| Formula | Symmetry | Case | Method | Remark | Result |
|---|---|---|---|---|---|
| CrNa3F6 | #14 | - | HSE06 | - | electronic part of the relative permittivity (εel) 1.99; index of refraction 1.41; birefringence 0.004; reflectivity below the band gap 0.029; clamped-ion polarisability 7.19 Å³ per formula unit |
| Zn5AuNi6 | #10 | - | r²SCAN | - | maximum ρλ over the transport axes 15.6 ×10⁻¹⁶ Ω m² |
| ScHf5P6 | C2/m | - | r²SCAN | - | electronic density of states at the Fermi level N(EF) 0.37 per eV per atom |
| NiPSe3 | #12 | - | HSE06 | not the ground state | net magnetic moment μ 0.40 Bohr magnetons per atom |
| TaNa3SeTe3 | #160 | - | MVS | - | me* 1.04 m_e |
| Sr4P3 | #220 | - | r2SCAN+rVV10 | - | shear modulus of elasticity 24.3 GPa; Young's modulus E 61.8 GPa; lateral contraction ratio ν 0.27; density 3.76 g/cm^3; bulk modulus (K) 44.9 GPa; A^U 0.47 |
| GaNbIr2 | #123 | - | r²SCAN | - | asymmetry parameter η of the Nb EFG tensor 0.00; zz component of the Ga electric-field-gradient tensor in its principal axis system -1.92 ×10²¹ V/m²; asymmetry parameter η of the Ga EFG tensor 0.00 |
| NaLuSe2O8 | #12 | - | r²SCAN | - | electron density-of-states effective mass 0.58 m_e; CB effective density of states at 300 K 1.1e+19 cm⁻³; energy distance from the lowest conduction band to the next 1.32 eV; hole effective mass 5.6 m_e; hole DOS effective mass 10 m_e; Nv at 300 K 8.4e+20 cm⁻³ |
| PbCdSe2 | P3m1 | at 2 GPa | PBEsol | - | me* 0.21 m_e |
| trigonal Se(10-10)/cubic AlSb(111)B | - | - | r2SCAN+rVV10 with HSE06 band edges | - | ΔEv (film relative to the substrate) 0.0545 eV; ΔEc (film relative to the substrate) 0.0753 eV |
| Mn2TiS6 | #12 | - | HSE06 | - | largest atomic spin magnetic moment 3.326 Bohr magnetons |
| AlZn16Y2 | #160 | - | r²SCAN | - | mean Bader charge on yttrium atoms 1.61 e; mean Bader charge on zinc atoms -0.24 e; mean Bader charge on aluminum atoms 0.54 e |
| In2Ag13 | #2 | - | r²SCAN | - | zz component of the In electric-field-gradient tensor in its principal axis system 2.02 ×10²¹ V/m²; asymmetry parameter η of the In EFG tensor 0.49; absolute value of eQV_zz/h at the indium nucleus 37.8 MHz; highest NQR transition frequency for In 6.17 MHz |
| Co7V | #187 | - | r²SCAN | - | optical absorption per unit volume of a small spherical particle in water between 400 and 700 nm 8.1 μm²/μm³; optical absorption per unit volume of a small spherical particle in water between 700 and 1350 nm 2.9 μm²/μm³ |
| BaNa2S2 | #164 | - | r2SCAN+rVV10 | - | computed smallest direct gap 3.57 eV |
| TlRuV6 | #200 | (110) surface | r²SCAN | - | surface energy γ 2.41 J/m2 |
| InCo4Hf | #216 | - | r²SCAN | - | Fermi-level density of states g(EF) in the presence of SOC 1.34 per eV per atom |
| Zn3Cu2Mg | #65 | - | HSE06 | - | cell volume per atom 15.4 Å3/atom |
| antifluorite Na2S | #225 | substitutional F impurity at the S site | DD-RSH-CAM | - | (+/0) thermodynamic transition level above the valence band edge 3.87 eV; (+/0) thermodynamic transition level below the conduction band edge 1.07 eV; (0/-) thermodynamic transition level above the valence band edge 4.56 eV; (0/-) thermodynamic transition level below the conduction band edge 0.39 eV |
| RhRu2LuB2 | #65 | - | HSE06 | - | computed bandgap 0.00 eV |
| Sb3S3O2 | #139 | -4.5% biaxial strain in the (001) plane | SevenNet-0+D3(BJ) (machine-learned potential) | - | strain energy Es 37.89 meV atom⁻¹; ⟨σ∥⟩ (tension positive) -6.785 GPa |
| MnCu2Al3 | P4/mmm | - | r²SCAN | - | mean Mn Bader volume 15.8 Å^3; mean Cu Bader volume 17.7 Å^3; mean Al Bader volume 9.3 Å^3 |
| ZrCuSiAs-type LaMnAsO | P4/nmm | - | r2SCAN and HSE06 | - | static relative permittivity 19.5 |
| α-cristobalite SiO2 | #92 | electron carriers | r2SCAN+SOC | - | thermoelectric power (TEP) at 900 K with doping of 1e+18 per cubic centimetre -556 μV/K; thermoelectric power (TEP) at 900 K with doping of 1e+19 per cubic centimetre -359 μV/K; thermoelectric power (TEP) at 900 K with doping of 1e+20 per cubic centimetre -174 μV/K |